Computed values

1. monoclinic copper germanium sulphide: HSE06 ΘD 354 K; vs measured: Debye temperature = 254 K (300 K)
2. Ba2Cu [C2/m]: r2SCAN+rVV10 (remark: metallic, and in good metals electrons carry most of the heat) ΘD 110 K, amorphous limit of the lattice thermal conductivity 0.20 W m⁻¹ K⁻¹